Calculated properties

We ran r²SCAN on HfZrMoPt (#99) and found that its bulk modulus K is 176 GPa.
We ran r2SCAN+U on Sr2CrZrO6 (#87) and found that its bulk modulus K is 173 GPa.
When AgV4Te8 (#216) is calculated with r2SCAN+rVV10, the bulk modulus K is 52 GPa.
We ran r²SCAN on LaRhPtAl2 (P4/nmm) and found that its bulk modulus K is 125 GPa.